Computed values

Lu₄TlN₃ (P6₃/mmc) by r2SCAN meta-GGA → theoretical density 12.10 g/cm3, signed distance to the hull of all other phases (positive above) -2 meV per atom, E_coh 5.86 eV atom⁻¹, total density of states (TDOS) at EF 0.19 per eV per atom
VPt₁₅Se₁₆ (Fmm2) by r2SCAN meta-GGA → theoretical density 10.13 g/cm3, signed distance to the hull of all other phases (positive above) 54 meV per atom, E_coh 4.46 eV atom⁻¹
amorphous hafnium silicon yttrium oxide (Si/(Hf+Si+Y) = 0.29, Y/(Hf+Si+Y) = 0.12) by r2SCAN+rVV10 (remark: a learned potential made the glass) → mass per unit volume 6.88 g/cm3
HfLu₂N₂S₂ (I4/mmm) by DFT (PBEsol) → theoretical density 9.009 g/cm3, avg. NN distance rNN 2.338 Å, unit-cell parameter a 4.098 Å, length of lattice vector c 13.62 Å, average distance from the Lu site to its 14 nearest neighbors 2.970 Å
a-Si₃Te₇ by r2SCAN+rVV10 (remark: a learned potential made the glass) → density (d) 4.460 g/cm3, Young's modulus 16.4 GPa, average CN 2.64, average bond length 2.562 Å, energy of formation from the elements 0.0212 eV atom⁻¹
WFeGe (F-43m) by rev-vdW-DF2 → theoretical density 11.79 g/cm3, signed distance to the hull of all other phases (positive above) -35 meV per atom
V2RuSi (F-43m) by r2SCAN meta-GGA → theoretical density 7.36 g/cm3, signed distance to the hull of all other phases (positive above) 87 meV per atom, E_coh 5.63 eV atom⁻¹, total density of states (TDOS) at EF 0.56 per eV per atom
NaRb₂CsGe₂Si₂ (Pnma) by r2SCAN meta-GGA → theoretical density 3.12 g/cm3, E_coh 2.75 eV atom⁻¹
Cd₆Sn₂Se₆TeS (Imm2) by r2SCAN meta-GGA → theoretical density 6.582 g/cm3, avg. NN distance rNN 2.829 Å, unit-cell parameter a 8.173 Å, lattice constant b 8.207 Å, length of lattice vector c 11.62 Å, average distance from the Cd site to its 6 nearest neighbors 2.883 Å
Mn₃P₂ (P4₂/nmc) by r2SCAN+rVV10 → theoretical density 4.17 g/cm3, E_coh 4.00 eV atom⁻¹ [observed: Mn3P2 (phase not stated): density = 5.12 g/cm³ (291 K)]
Co₂KP₂ (I4/mmm) by r2SCAN meta-GGA → theoretical density 4.17 g/cm3, signed distance to the hull of all other phases (positive above) -85 meV per atom, E_coh 3.99 eV atom⁻¹, total density of states (TDOS) at EF 0.33 per eV per atom
amorphous Hf67Y19Zr14 oxynitride with 47% N by r2SCAN+rVV10 (remark: a learned potential made the glass) → density (d) 8.415 g/cm3, Young's modulus 151.727 GPa, mean coordination of the cations 5.862, average bond length 2.173 Å, energy of formation from the elements -2.763 eV atom⁻¹
TiTl₂O₃ (Pnma) by r2SCAN meta-GGA → theoretical density 7.22 g/cm3, signed distance to the hull of all other phases (positive above) -49 meV per atom, E_coh 4.97 eV atom⁻¹
GeTe (Cmcm) by r2SCAN+rVV10 → theoretical density 5.385 g/cm3, avg. NN distance rNN 2.559 Å, unit-cell parameter a 3.941 Å, length of lattice vector c 4.253 Å, average distance from the Ge site to its 4 nearest neighbors 2.559 Å [observed: GeTe (R3m): density = 6.14 g/cm³]
TiMnO₃-II by r2SCAN+U → theoretical density 4.65 g/cm3, signed distance to the hull of all other phases (positive above) 37 meV per atom [observed: density = 4.68 g/cm³ (LiNbO3 structure (TiMnO3-II))]
Sb₃AsS₂Se₄ (Cm) by r2SCAN+D3(BJ) → theoretical density 5.335 g/cm3, avg. NN distance rNN 2.640 Å, unit-cell parameter a 19.16 Å, lattice constant b 3.904 Å, length of lattice vector c 6.875 Å, conventional-cell β 96.96 °